Calculated properties

With PET-OMAD-S (machine-learned potential), we obtain for CaBe in Pmma a unit cell volume (4 atoms) of 100.8 Å³.
Calculations on cubic double perovskite Ba$_{2}$YbTaO$_{6}$ with DFT-HSE06 yield a unit cell volume of 592.0 Å³ and a number of atoms in the cell of 40.
With r²SCAN-L, we obtain for orthorhombic Na$_{2}$Be$_{2}$AsP in #74 a unit cell volume of 390.1 Å³ and a number of formula units Z of 4.
With DFT-PBEsol, we obtain for orthorhombic Ba$_{2}$LaCu$_{2}$InO$_{7}$ in #25 a unit cell volume of 188.5 Å³ and a number of atoms in the cell of 13.
With DFT-HSE06, we obtain for BaSrSc4O8 in P-31m a unit cell volume of 234.4 Å³, a number of formula units Z of 1 and a volume per atom of 16.75 Å³.
With DFT-PBEsol, we obtain for cubic SrIr$_{2}$ in #227 a unit cell volume (24 atoms) of 447.3 Å³.
Calculations on orthorhombic Ru$_{3}$CN$_{2}$ in #38 with rev-vdW-DF2 yield a unit cell volume (12 atoms) of 127.9 Å³.
Calculations on monoclinic CaInGe in #12 with DFT-PBEsol yield a unit cell volume (Z = 4) of 285.1 Å³.
With PBE0, we obtain for LuZn2Hf2F15 in R3c a unit cell volume (hexagonal axes, Z = 6) of 2006 Å³.
With PBE+D3, we obtain for C15 HfV2 in Fd-3m a unit cell volume of 376.1 Å³ and a number of atoms in the cell of 24.
With DFT-r2SCAN, we obtain for tetragonal BaNiRhGe$_{2}$ in #119 a unit cell volume of 209.4 Å³, a number of atoms in the cell of 10 and a volume per atom of 20.94 Å³.
Calculations on tetragonal CaLaS$_{2}$ in #123 with PET-MAD-S 1.6 (machine-learned potential) yield a unit cell volume of 98.22 Å³ and a number of formula units Z of 1.
Calculations on rhombohedral Ba$_{2}$Cd$_{3}$Ge in #166 with SCAN+rVV10 yield a unit cell volume (hexagonal axes, 18 atoms) of 497.3 Å³.
Calculations on monoclinic Zr$_{5}$TaRu$_{8}$AlGa in #10 with DFT-r2SCAN yield a unit cell volume (Z = 1) of 258.4 Å³.
Calculations on hexagonal Ni$_{7}$Si$_{4}$ in #187 with DFT-PBE yield a unit cell volume of 127.3 Å³, a number of formula units Z of 1 and a volume per atom of 11.57 Å³.
With DFT-PBEsol, we obtain for BaMg5Ga2 in Immm a unit cell volume (16 atoms) of 392.1 Å³.